At the PBEsol level, Ti4Ag7Au (I4mm, tetragonal) shows a volume of the unit cell of 398.9 Å³ and a number of formula units Z of 2. According to MS1, A15 V3As (Pm-3n) has a volume of the unit cell (8 atoms) of 104.1 Å³. At the r²SCAN+rVV10 level, Ta8Nb8InSe7 (P4mm, tetragonal) shows a volume of the unit cell of 446.4 Å³ and a number of formula units Z of 1. At the r2SCAN level, Mo3Pt (P2/m, monoclinic) shows a volume of the unit cell (4 atoms) of 62.09 Å³. According to r2SCAN, Lu3O4F (C2/c, monoclinic) has a volume of the unit cell of 441.9 Å³ and a number of atoms in the cell of 32. At the PBE level, RbSrLaWO6 (F-43m, cubic) shows a volume of the unit cell (Z = 4) of 643.3 Å³. At the PET-MAD-S 1.6 (machine-learned potential) level, NaMgAs (P4/nmm) shows a volume of the unit cell of 136.3 Å³ and a number of atoms in the cell of 6. At the PET-OMAD-S (machine-learned potential) level, WSe3 (Imma, orthorhombic) shows a volume of the unit cell (Z = 4) of 356.1 Å³. According to r2SCAN, MnRh2Pt3 (C2/c, monoclinic) has a volume of the unit cell of 349.4 Å³ and a number of formula units Z of 4. According to PET-OMat-S (machine-learned potential), BiSeO (I4/mmm) has a volume of the unit cell (12 atoms) of 254.3 Å³. According to PBEsol, InGa2Sn (P4/mmm) has a volume of the unit cell (4 atoms) of 88.30 Å³. According to PBEsol+D3, Sb4SiSe7S (R3m) has a volume of the unit cell (hexagonal axes) of 1049 Å³ and a number of atoms in the cell of 39. According to MACE-MPA-0 (machine-learned potential), Ba2Bi3 (Immm, orthorhombic) has a volume of the unit cell (Z = 2) of 396.9 Å³. At the r2SCAN level, cubic LaTiO3 (Pm-3m) shows a volume of the unit cell of 60.85 Å³ and a number of formula units Z of 1. At the r2SCAN level, PdInSn (F-43m, cubic) shows a volume of the unit cell of 265.3 Å³ and a number of atoms in the cell of 12. According to PBE, PdGe (P213) has a volume of the unit cell of 129.4 Å³, a number of formula units Z of 4 and a volume per atom of 16.17 Å³. At the HSE06 level, NaSi2N3 (Cmc21) shows a volume of the unit cell (Z = 4) of 252.5 Å³. At the r²SCAN+rVV10 level, SrPbCl2I2 (P-1, triclinic) shows a volume of the unit cell of 426.3 Å³ and a number of formula units Z of 2. According to r²SCAN+rVV10, AuSbTe (P-3m1) has a volume of the unit cell of 151.3 Å³ and a number of atoms in the cell of 6. At the r²SCAN+rVV10 level, YSc4InN6 (Cm, monoclinic) shows a volume of the unit cell (24 atoms) of 291.9 Å³. At the r2SCAN level, CaYGa (Pnma) shows a volume of the unit cell (Z = 4) of 323.9 Å³. At the r2SCAN level, BiSBr (Pnma) shows a volume of the unit cell of 346.1 Å³, a number of atoms in the cell of 12 and a volume per atom of 28.84 Å³. At the PBEsol level, Cs4Au2BiP (Amm2, orthorhombic) shows a volume of the unit cell (16 atoms) of 611.0 Å³ and a volume per atom of 38.19 Å³. At the LDA level, Ti2V3Cu (R-3m, rhombohedral) shows a volume of the unit cell (hexagonal axes, 18 atoms) of 244.7 Å³.